Computed values

GeNb2Te4 (space group #2) / r2SCAN+rVV10 / unit cell volume 370.2 Å³ / number of atoms in the cell 14
Al5AuMoNb (space group #25) / r2SCAN-L / unit cell volume (8 atoms) 124.8 Å³